First-principles data

| crystal | symmetry | method | result |
|---|---|---|---|
| Pt2Si3 | P-3m1 | PET-OMAD-S (machine-learned potential) | unit cell volume (Z = 1) 78.84 Å³ |
| WTe2 (tungsten ditelluride) | Pmn2_1, No. 31 | PBE+D3(BJ) | unit cell volume 297.3 Å³; number of atoms in the cell 12 |
| Sc3InN4 (scandium indium nitride) | C2/m, No. 12 | PET-OMAD-S+D3(BJ) (machine-learned potential) | unit cell volume (16 atoms) 179.4 Å³; volume per atom 11.21 Å³ |
| YSc4N5 | Immm | DFT (PBE) | cell volume 243.1 Å³; number of formula units Z 2 |
| W3ReSSe7 | P3m1 | PBE+D3(BJ) | unit cell volume 231.5 Å³; number of atoms in the cell 12 |
| Rb2LiRuF6 (rubidium lithium ruthenium fluoride) | Fm-3m, No. 225 | DFT (r2SCAN) | conventional cell volume (40 atoms) 559.6 Å³; volume per atom 13.99 Å³ |
| PbAl2HfO6 (lead aluminum hafnium oxide) | Imm2, No. 44 | DFT (PBE) | unit cell volume 217.6 Å³; number of atoms in the cell 20 |
| Be-Cu-Mg compound Be4CuMg | F-43m, No. 216 | SevenNet-0 (machine-learned potential) | unit cell volume (Z = 4) 242.6 Å³ |